r2SCAN meta-GGA predicts that the (0001) surface of NiSnSb in R-3m (21.1 Å film) has a WF of 4.6 eV.
r2SCAN meta-GGA gives a dilute Cu solute in HfB12 in Fm-3m (remark: it replaces Hf; with a chemical potential of -3.21 eV for the replaced atom) a solution energy relative to the elemental solute of 1.54 eV.
HSE06 hybrid DFT predicts that monoclinic GaO3Sc in C2/m has a ΔEf of -2.9 eV per atom.
r2SCAN meta-GGA gives a random alloy of Li0.75Ag0.25TaO3 in R3c an average Li–O bond length of 2.21 Å and an average Ag–O bond length of 2.50 Å.
SevenNet-0 (machine-learned potential) gives tetragonal F2I2MgRb2 in I4/mmm a frequency of the lowest Γ-point optical mode (negative values denote imaginary frequencies) of -136.3 cm-1.
r2SCAN meta-GGA predicts that monoclinic Co3Ir4Ni2 in C2/m has a density of electronic states at εF of 0.95 per eV per atom.
r2SCAN+rVV10 shifted to the HSE06 gap predicts that triclinic C28H34N4 in P-1 has a real part of the refractive index at 589 nm with the electric field 33° off the a axis of 1.57, a RI at 589 nm (39° from the c axis) of 1.83 and a RI at 589 nm (vibration direction 40° from b) of 2.03.
HSE06 hybrid DFT predicts that the neutral point defect V_Li in rhombohedral LiO6ScTi2 in R3 (40-atom simulation cell, with respect to the elemental phases) (remark: doubtful: it includes the strain energy of another functional's geometry) has a defect formation energy of 6.2 eV.
r2SCAN+rVV10 gives tetragonal KPrTe4 in P4/nbm a Te–Te nearest-neighbor distance of 2.79 Å, a NN Pr–Te separation of 3.29 Å and a NN K–Te separation of 3.61 Å.
HSE06 hybrid DFT predicts that wolframite InNbO4 (ε_biax = -1% in the (001) plane) has a longest center-to-vertex distance in the O coordination polyhedron of 2.131 Å and a strain perpendicular to the (001) plane of 0.925 %.
r2SCAN + spin-orbit coupling gives monoclinic CaS2Sn in P2_1/m (remark: The undoped crystal's own electrons and holes change the coefficient by 10 μV/K or more up to 10¹⁸ per cm³ at 900 K, and the second set's often at heavier doping and lower temperature too. Those values hang on the gap, and on giving electrons and holes the same relaxation time. r2SCAN usually makes a gap too narrow. HSE06 gives these bands a gap of 0.81 eV) an electrical conductivity divided by relaxation time (undoped, third-best conducting axis, 300 K) of 1.7e-06 ×10¹⁸ per Ω m s, an electrical conductivity divided by relaxation time (undoped, third-best conducting axis, 600 K) of 0.0015 ×10¹⁸ per Ω m s and an electrical conductivity divided by relaxation time (undoped, third-best conducting axis, 900 K) of 0.016 ×10¹⁸ per Ω m s.
r2SCAN meta-GGA predicts that monoclinic ordered ScPtSb0.5As0.5 in Pm has a 44 component of the elastic stiffness tensor in Voigt notation of 56.9 GPa, a 55 component of the elastic stiffness tensor in Voigt notation of 50.0 GPa, a 66 component of the elastic stiffness tensor in Voigt notation of 49.3 GPa, a 15 component of the elastic stiffness tensor in Voigt notation of 0.1 GPa, a 25 component of the elastic stiffness tensor in Voigt notation of 10.9 GPa and a 35 component of the elastic stiffness tensor in Voigt notation of -10.7 GPa.
MACE-MPA-0 (machine-learned potential) predicts that tetragonal Al2Co2Ti in I4/mmm (remark: doubtful: it relaxed to a cell whose proportions differ from the given one's by over 8%) has a frequency of the lowest Γ-point optical mode (negative values denote imaginary frequencies) of 166.6 cm-1.
HISS predicts that trigonal Se3Y2 in P-3m1 (under +1.5% shear between [1-100] and [0001]) has a calculated smallest valence-to-conduction band gap at the same k-point of 2.642 eV, a mh* (harmonic average over directions) of 0.301 m_0 and an optical transition energy (median) of 5.612 eV.
r2SCAN meta-GGA gives orthorhombic CaGa10Mg2 in Fmmm a density of electronic states at εF of 0.37 per eV per atom.
r2SCAN+rVV10 with HSE06 band edges gives the point defect V_Nb in orthorhombic Nb2PS10 in P2_12_12 (4c position, (x, y, z) = (0.21, 0.75, 0.43)) (remark: further charges may be stable) a luminescence band width at 300 K for capture of an electron by the defect with charge 0 of 0.43 eV.
r2SCAN meta-GGA predicts that cubic Am2O7Sn2 in Fd-3m has a calculated Eg of 0.4 eV.
r2SCAN meta-GGA predicts that Sc2HfAs3 in I4/mmm has a bulk modulus of 106 GPa.
r2SCAN meta-GGA gives tetragonal AuRu3Sc4 in P4/mmm a bulk modulus of 144 GPa.
r2SCAN meta-GGA predicts that tetragonal spinel LiZnNbO4 in P4322 has a zinc 3d occupation number per atom of 9.9, an occupied Zn 3d band center relative to the valence band maximum of -4.07 eV, a niobium 4d occupation number per atom of 2.5, an occupied Nb 4d band center relative to the valence band maximum of -3.50 eV, an oxygen 2p occupation number per atom of 5.0 and an occupied O 2p band center relative to the valence band maximum of -2.19 eV.
HSE06 hybrid DFT predicts that a nearest-neighbor F_O–Mg_Ti pair in anatase O2Ti has a binding energy of the complex for F_O^{•} + Mg_Ti′′ → (F_O–Mg_Ti)′ (energy released on pairing) of 0.51 eV.
r2SCAN shifted to the HSE06 gap predicts that orthorhombic Ca3P4 in Fdd2 has a calculated offset of the absorption onset above the band gap of 0.30 eV, a lowest photon energy with direct absorption coefficient α_dir ≥ 10 μm⁻¹ of 2.02 eV, a direct contribution to the absorption coefficient at 589 nm of 21 per μm and a η_max of an ideal 0.5 μm thick solar cell (direct transitions only) of 22.0 %.
PET-OMat-S (machine-learned potential) gives Mn3Fe2Pt in P3m1 (remark: not the ground state) a ΔEf of 0.0 eV per atom.
r2SCAN meta-GGA gives Gd5Ru2O12 in C2/m a ρ of 7.59 g/cm^3, a formation energy with respect to competing phases of -27 meV per atom and a cohesion energy of 6.44 eV per atom.
r2SCAN meta-GGA predicts that the (110) surface plane of tetragonal Ir2TaTi in P4/mmm (thickness t = 8.2 Å) has an E_surf of 2.7 J m⁻².
r2SCAN+rVV10 predicts that cubic Ni3Ge(111) on top of fcc copper(111) has a work of separation per unit area of 3.82 J m⁻², a shortest nearest-neighbour distance across the interface of 2.50 Å and a contact potential difference Φ(Ni3Ge) − Φ(Cu) of 0.07 eV.
GGA-PBEsol gives tetragonal CdSe in P4_2/mnm (under +2.4% shear between [110] and [001]) a strain energy of 0.598 meV per atom and a τ of 0.271 GPa.
r2SCAN+rVV10 gives monoclinic Br8La2Sn in C2/m an in-plane electron effective mass of 2.7 m_0, a DOS effective mass md* of the conduction band of 2.2 m_0, an effective conduction band density of states (300 K) of 8e+19 cm⁻³, an E_CB2 − E_CB1 of 0.02 eV, a hole mass of 3.8 m_0 and a hole mass mh along the layers of 3.1 m_0.
r2SCAN meta-GGA gives monoclinic Ag3Zn7 in C2/m an absorptive part of the interband relative permittivity at 0.5 eV of 43, an absorptive part of the interband relative permittivity at 0.75 eV of 17, an absorptive part of the interband relative permittivity at 1 eV of 20, an absorptive part of the interband relative permittivity at 1.25 eV of 28, an absorptive part of the interband relative permittivity at 1.5 eV of 27 and an absorptive part of the interband relative permittivity at 2 eV of 18.
r2SCAN meta-GGA predicts that Ta3RuN in Cmcm has an optical reflectivity R at 450 nm of 54 %, an optical reflectivity R at 550 nm of 55 %, an optical reflectivity R at 633 nm of 56 % and an optical reflectivity R at 650 nm of 56 %.
r2SCAN meta-GGA gives Ni21In2P6 in Fm-3m (remark: metallic, and in good metals electrons carry most of the heat) a K/μ of 3.36, a longitudinal sound velocity of 5.88 km/s, a S-wave velocity VS of 2.71 km/s, a mean sound velocity vm of 3.06 km/s, a ΘD of 403 K and a minimum lattice thermal conductivity κ_min of 1.2 W/(m·K).
r2SCAN meta-GGA gives rocksalt GaTe in Fm-3m an absorptive part of the interband relative permittivity at 0.5 eV of 0.00, an absorptive part of the interband relative permittivity at 0.75 eV of 0.00, an absorptive part of the interband relative permittivity at 1 eV of 0.00, an absorptive part of the interband relative permittivity at 1.25 eV of 0.13, an absorptive part of the interband relative permittivity at 1.5 eV of 2.2 and an absorptive part of the interband relative permittivity at 2 eV of 26.